DFT results

[r2SCAN meta-GGA] Sr2MgNpS5 (Cmc21): electron density-of-states effective mass = 8.3 mₑ, effective conduction band density of states (300 K) = 6e+20 cm^-3, energy separation to the next conduction band of the same spin = 0.00 eV, effective mass (holes) = 7.3 mₑ, hole density-of-states effective mass = 8.4 mₑ, effective density of states in the valence band at 300 K = 6.1e+20 cm^-3
[r2SCAN+rVV10] Tl2CdBr3F (Immm): electron density-of-states effective mass = 1.3 mₑ, effective conduction band density of states (300 K) = 3.8e+19 cm^-3, gap to the next-higher conduction band = 0.82 eV, effective mass (holes) = 0.67 mₑ, hole density-of-states effective mass = 1.1 mₑ, effective density of states in the valence band at 300 K = 2.7e+19 cm^-3
[r2SCAN+rVV10] K3Ho2ScTe6 (C2/m): electron density-of-states effective mass = 1.6 mₑ, effective conduction band density of states (300 K) = 4.9e+19 cm^-3, gap to the next-higher conduction band = 0.17 eV, effective mass (holes) = 0.49 mₑ, hole density-of-states effective mass = 0.95 mₑ, effective density of states in the valence band at 300 K = 2.3e+19 cm^-3
[r2SCAN meta-GGA] NaLiHg2F6 (R-3): electron density-of-states effective mass = 0.54 mₑ, effective conduction band density of states (300 K) = 1e+19 cm^-3, gap to the next-higher conduction band = 2.50 eV, effective mass (holes) = 7.9 mₑ, hole density-of-states effective mass = 13 mₑ, effective density of states in the valence band at 300 K = 1.2e+21 cm^-3
[r2SCAN meta-GGA] LiZrRhGe (F-43m): electron density-of-states effective mass = 9.7 mₑ, effective conduction band density of states (300 K) = 7.5e+20 cm^-3, gap to the next-higher conduction band = 0.21 eV, effective mass (holes) = 1.0 mₑ, hole density-of-states effective mass = 4.9 mₑ, effective density of states in the valence band at 300 K = 2.7e+20 cm^-3
[r2SCAN meta-GGA] YBi(AsO4)2 (I-4m2): electron density-of-states effective mass = 1.0 mₑ, effective conduction band density of states (300 K) = 2.7e+19 cm^-3, gap to the next-higher conduction band = 1.57 eV, effective mass (holes) = 0.75 mₑ, hole density-of-states effective mass = 1.8 mₑ, effective density of states in the valence band at 300 K = 6.1e+19 cm^-3
[r2SCAN+rVV10] KPbLaBr6 (P-31c): electron density-of-states effective mass = 35 mₑ, effective conduction band density of states (300 K) = 5.2e+21 cm^-3, gap to the next-higher conduction band = 0.00 eV, effective mass (holes) = 9.1 mₑ, hole density-of-states effective mass = 13 mₑ, effective density of states in the valence band at 300 K = 1.1e+21 cm^-3
[r2SCAN meta-GGA] ordered Ga0.5Al0.5Se (I4/mcm): electron density-of-states effective mass = 0.33 mₑ, effective conduction band density of states (300 K) = 4.8e+18 cm^-3, gap to the next-higher conduction band = 2.60 eV, effective mass (holes) = 0.45 mₑ, hole density-of-states effective mass = 0.87 mₑ, effective density of states in the valence band at 300 K = 2e+19 cm^-3
[r2SCAN meta-GGA] InIrSe3 (R-3): electron density-of-states effective mass = 1.4 mₑ, effective conduction band density of states (300 K) = 4.1e+19 cm^-3, gap to the next-higher conduction band = 0.45 eV, effective mass (holes) = 1.1 mₑ, hole density-of-states effective mass = 4.2 mₑ, effective density of states in the valence band at 300 K = 2.2e+20 cm^-3
[r2SCAN meta-GGA] BaGeTeO6 (P-31c): electron density-of-states effective mass = 0.51 mₑ, effective conduction band density of states (300 K) = 9.1e+18 cm^-3, gap to the next-higher conduction band = 0.45 eV, effective mass (holes) = 4.7 mₑ, hole density-of-states effective mass = 14 mₑ, effective density of states in the valence band at 300 K = 1.2e+21 cm^-3
[r2SCAN meta-GGA] LiAc(SO4)2 (P-3m1): electron density-of-states effective mass = 0.68 mₑ, effective conduction band density of states (300 K) = 1.4e+19 cm^-3, gap to the next-higher conduction band = 0.78 eV, effective mass (holes) = 2.1 mₑ, hole density-of-states effective mass = 3.5 mₑ, effective density of states in the valence band at 300 K = 1.6e+20 cm^-3
[r2SCAN+U] AgCrF6 (P-1): electron density-of-states effective mass = 7.4 mₑ, effective conduction band density of states (300 K) = 5e+20 cm^-3, energy separation to the next conduction band of the same spin = 0.25 eV, ΔE from CBM to opposite-spin CBM = 1.80 eV, effective mass (holes) = 5.9 mₑ, hole density-of-states effective mass = 5.6 mₑ
[r2SCAN meta-GGA] Ag3In2(PO4)3 (C2/c): electron density-of-states effective mass = 0.40 mₑ, effective conduction band density of states (300 K) = 6.3e+18 cm^-3, gap to the next-higher conduction band = 2.13 eV, effective mass (holes) = 14 mₑ, hole density-of-states effective mass = 12 mₑ, effective density of states in the valence band at 300 K = 1e+21 cm^-3
[r2SCAN meta-GGA] KHgScF6 (P-31c): electron density-of-states effective mass = 0.95 mₑ, effective conduction band density of states (300 K) = 2.3e+19 cm^-3, gap to the next-higher conduction band = 0.30 eV, effective mass (holes) = 17 mₑ, hole density-of-states effective mass = 22 mₑ, effective density of states in the valence band at 300 K = 2.6e+21 cm^-3
[r2SCAN meta-GGA] KNaAl2O(AsO4)2 (Pnma): electron density-of-states effective mass = 0.49 mₑ, effective conduction band density of states (300 K) = 8.6e+18 cm^-3, gap to the next-higher conduction band = 0.32 eV, effective mass (holes) = 3.8 mₑ, hole density-of-states effective mass = 4.6 mₑ, effective density of states in the valence band at 300 K = 2.5e+20 cm^-3
[r2SCAN+rVV10] RbBe2ScCl8 (R-3): electron density-of-states effective mass = 14 mₑ, effective conduction band density of states (300 K) = 1.4e+21 cm^-3, gap to the next-higher conduction band = 0.00 eV, effective mass (holes) = 5.9 mₑ, hole density-of-states effective mass = 9.9 mₑ, effective density of states in the valence band at 300 K = 7.8e+20 cm^-3
[r2SCAN meta-GGA] ordered Rb0.5K0.5F (R-3m): electron density-of-states effective mass = 0.51 mₑ, effective conduction band density of states (300 K) = 9.1e+18 cm^-3, gap to the next-higher conduction band = 2.33 eV, effective mass (holes) = 7.2 mₑ, hole density-of-states effective mass = 41 mₑ, effective density of states in the valence band at 300 K = 6.6e+21 cm^-3
[r2SCAN meta-GGA] SrMnN2 (P21/c): electron density-of-states effective mass = 3.0 mₑ, effective conduction band density of states (300 K) = 1.3e+20 cm^-3, energy separation to the next conduction band of the same spin = 0.22 eV, effective mass (holes) = 1.5 mₑ, hole density-of-states effective mass = 6.1 mₑ, effective density of states in the valence band at 300 K = 3.8e+20 cm^-3
[r2SCAN+rVV10] C7H8AuBrN2 (P-1): electron density-of-states effective mass = 1.5 mₑ, effective conduction band density of states (300 K) = 4.7e+19 cm^-3, gap to the next-higher conduction band = 1.00 eV, effective mass (holes) = 7.5 mₑ, hole density-of-states effective mass = 9.4 mₑ, effective density of states in the valence band at 300 K = 7.2e+20 cm^-3
[r2SCAN meta-GGA] Rb2Zn3S4 (Ibam): electron density-of-states effective mass = 0.27 mₑ, effective conduction band density of states (300 K) = 3.6e+18 cm^-3, gap to the next-higher conduction band = 0.73 eV, effective mass (holes) = 2.3 mₑ, hole density-of-states effective mass = 4.6 mₑ, effective density of states in the valence band at 300 K = 2.5e+20 cm^-3
[r2SCAN meta-GGA] double perovskite Sr2CaWO6 (P21/c): electron density-of-states effective mass = 1.3 mₑ, effective conduction band density of states (300 K) = 3.9e+19 cm^-3, gap to the next-higher conduction band = 0.00 eV, effective mass (holes) = 12 mₑ, hole density-of-states effective mass = 19 mₑ, effective density of states in the valence band at 300 K = 2.1e+21 cm^-3
[r2SCAN+rVV10] Ag2GaAlTe4 (I-4): electron density-of-states effective mass = 0.12 mₑ, effective conduction band density of states (300 K) = 1.1e+18 cm^-3, gap to the next-higher conduction band = 0.93 eV, effective mass (holes) = 0.48 mₑ, hole density-of-states effective mass = 0.52 mₑ, effective density of states in the valence band at 300 K = 9.4e+18 cm^-3
[r2SCAN meta-GGA] Rb2SeO3 (P321): electron density-of-states effective mass = 2.5 mₑ, effective conduction band density of states (300 K) = 9.7e+19 cm^-3, gap to the next-higher conduction band = 0.50 eV, effective mass (holes) = 5.7 mₑ, hole density-of-states effective mass = 4.9 mₑ, effective density of states in the valence band at 300 K = 2.7e+20 cm^-3
[r2SCAN meta-GGA] NaYVO4F (C2/m): electron density-of-states effective mass = 1.9 mₑ, effective conduction band density of states (300 K) = 6.6e+19 cm^-3, gap to the next-higher conduction band = 0.32 eV, effective mass (holes) = 9.0 mₑ, hole density-of-states effective mass = 21 mₑ, effective density of states in the valence band at 300 K = 2.4e+21 cm^-3
[r2SCAN+rVV10] BaCu2Te2 (Fddd): electron density-of-states effective mass = 1.1 mₑ, effective conduction band density of states (300 K) = 2.9e+19 cm^-3, gap to the next-higher conduction band = 0.00 eV, effective mass (holes) = 0.46 mₑ, hole density-of-states effective mass = 0.69 mₑ, effective density of states in the valence band at 300 K = 1.4e+19 cm^-3
[r2SCAN meta-GGA] Ca4PS2Cl (I4/mmm): electron density-of-states effective mass = 0.72 mₑ, effective conduction band density of states (300 K) = 1.5e+19 cm^-3, gap to the next-higher conduction band = 0.00 eV, effective mass (holes) = 0.78 mₑ, hole density-of-states effective mass = 1.2 mₑ, effective density of states in the valence band at 300 K = 3.5e+19 cm^-3
[r2SCAN+rVV10] Sr3CeTh2P6 (C2/m): electron density-of-states effective mass = 13 mₑ, effective conduction band density of states (300 K) = 1.2e+21 cm^-3, gap to the next-higher conduction band = 0.00 eV, effective mass (holes) = 0.84 mₑ, hole density-of-states effective mass = 1.4 mₑ, effective density of states in the valence band at 300 K = 4.1e+19 cm^-3
[r2SCAN+rVV10] ZnSb2H4F16 (P-1): electron density-of-states effective mass = 0.80 mₑ, effective conduction band density of states (300 K) = 1.8e+19 cm^-3, gap to the next-higher conduction band = 0.92 eV, effective mass (holes) = 18 mₑ, hole density-of-states effective mass = 18 mₑ, effective density of states in the valence band at 300 K = 1.9e+21 cm^-3
[r2SCAN meta-GGA] SrY2O4 (Fd-3m): electron density-of-states effective mass = 0.47 mₑ, effective conduction band density of states (300 K) = 8.1e+18 cm^-3, gap to the next-higher conduction band = 0.32 eV, effective mass (holes) = 1.7 mₑ, hole density-of-states effective mass = 6.3 mₑ, effective density of states in the valence band at 300 K = 4e+20 cm^-3
[r2SCAN+rVV10] manganese disulfide (R-3m): electron density-of-states effective mass = 5.3 mₑ, effective conduction band density of states (300 K) = 3.1e+20 cm^-3, energy separation to the next conduction band of the same spin = 0.47 eV, effective mass (holes) = 1.3 mₑ, hole density-of-states effective mass = 3.8 mₑ, effective density of states in the valence band at 300 K = 1.9e+20 cm^-3
[r2SCAN+rVV10] LaPuH2Cl4 (P-6m2): electron density-of-states effective mass = 20 mₑ, effective conduction band density of states (300 K) = 2.2e+21 cm^-3, energy separation to the next conduction band of the same spin = 0.00 eV, effective mass (holes) = 26 mₑ, hole density-of-states effective mass = 15 mₑ, effective density of states in the valence band at 300 K = 1.5e+21 cm^-3
[r2SCAN meta-GGA] DyLuCu2O2Se2 (P4mm): electron density-of-states effective mass = 0.25 mₑ, effective conduction band density of states (300 K) = 3.2e+18 cm^-3, gap to the next-higher conduction band = 0.67 eV, effective mass (holes) = 0.82 mₑ, hole density-of-states effective mass = 2.7 mₑ, effective density of states in the valence band at 300 K = 1.1e+20 cm^-3